DFT results

Zr2O(PO4)2 in Cmce by BSE on r2SCAN → P K-edge XLD 0.38 Mb, redshift of the first phosphorus K-edge peak from the conduction band onset by the Bethe-Salpeter equation 1.0 eV
triclinic PrP3O9·5H2O in P-1, triclinic by BSE on r2SCAN → P K-edge XLD 1.46 Mb, redshift of the first phosphorus K-edge peak from the conduction band onset by the Bethe-Salpeter equation 1.9 eV